{"formula": "CsHgCl3 (E2_1 (perovskite type), Pm-3m, 5 atoms per cell, listed as cubic, diffraction)", "source": "measured", "cell volume V [Å³]": 161.9}